* NpPb$_{2}$Cs$_{3}$S$_{6}$ (C2/m): r2SCAN+rVV10 5f-projected electron count per Np site in the occupied bands 3.9, occupied Np 5f band centre relative to the VBM -1.01 eV, 3p-projected electron count per S site in the occupied bands 4.7, occupied S 3p band centre relative to the VBM -1.86 eV
* YOF (Pbca), T = 600 K: r2SCAN meta-GGA κ$_{L}$ along a 3.1 W/mK, phonon thermal conductivity along b 2.5 W/mK, c-axis lattice thermal conductivity 2.7 W/mK
* Ga3Al2P4As (R3m): HSE06 hybrid DFT (remark: doubtful: it includes the strain energy of another functional's geometry) formation enthalpy -0.58 eV per atom
* BaTe$_{3}$S$_{6}$ (Cmc2$_{1}$): r2SCAN+rVV10 5p-projected electron count per Ba site in the occupied bands 6.0, occupied Ba 5p band centre relative to the VBM -12.95 eV, 5s-projected electron count per Te site in the occupied bands 1.9, occupied Te 5s band centre relative to the VBM -11.78 eV, 5p-projected electron count per Te site in the occupied bands 3.3, 3p-projected electron count per S site in the occupied bands 4.7
* MgIn2Te4 (P-42m): r2SCAN+rVV10 and r2SCAN elastic constant C$_{11}$ 44.0 GPa, elastic constant C$_{12}$ 28.7 GPa, elastic constant C$_{13}$ 22.5 GPa, elastic constant C$_{33}$ 37.8 GPa, elastic constant C$_{44}$ 19.8 GPa, elastic constant C$_{66}$ 24.6 GPa
* Rh$_{4}$YSi$_{2}$ (Pnma): r2SCAN meta-GGA G 74.2 GPa, E 198 GPa, Poisson's ratio ν 0.33, density 8.93 g cm⁻³, incompressibility K 195 GPa, elastic anisotropy index Aᵁ 0.41
* Al3VO6 (R3): HSE06 hybrid DFT bulk modulus calculated with the HSE06 hybrid functional 249 GPa, shear modulus (HSE06) 129 GPa, elastic modulus E at the HSE06 level 330 GPa
* AlZn$_{2}$CuS$_{4}$ (I$\bar{4}$): r2SCAN meta-GGA atomic volume 18.9 Å^3/atom
* ordered Sr$_{2}$CuW$_{0.5}$Mo$_{0.5}$O$_{6}$ (P4/m): r2SCAN meta-GGA elastic constant C$_{11}$ 268 GPa, elastic constant C$_{12}$ 87.4 GPa, elastic constant C$_{13}$ 102 GPa, elastic constant C$_{33}$ 172 GPa, elastic constant C$_{44}$ 48.5 GPa, elastic constant C$_{66}$ 76.5 GPa
* Ga$_{3}$CoMg$_{2}$ (Cmcm): Meep, on r2SCAN extinction ratio of the wire grid at 248 nm 25.1 dB, wire-grid transmission for the passed polarisation at 248 nm 58 %
* RbTlCu2I4 (I222): HSE06 hybrid DFT atomic volume 42.0 Å^3/atom
* CePbRb$_{2}$Se$_{4}$ (P2/m): r2SCAN+rVV10 shifted to the HSE06 gap long-wavelength limit of the optical refractive index n$_{∞}$ 2.56, electronic part of the relative permittivity (ε$_{el}$) 6.57, n at 589 nm 2.81, birefringence in the long-wavelength limit 0.395, birefringence at 589 nm 0.406, direct absorption onset at α = 1 μm⁻¹ 1.58 eV